[r2SCAN] Ca3La2Pt4 (space group P21/c): atomic volume = 24.6 Å3/atom
[r²SCAN+rVV10] RbHgTe (space group No. 44): atomic volume = 34.8 Å3/atom
[r2SCAN] MnPtZn2 (space group No. 59): atomic volume = 14.2 Å3/atom
[r2SCAN] TiNi2Al (space group No. 194): atomic volume = 13.1 Å3/atom